{"compound": "tetragonal Y₂Mg", "space_group": "P4/mmm", "method": "r2SCAN meta-GGA", "states at the Fermi level [per eV per atom]": 1.05}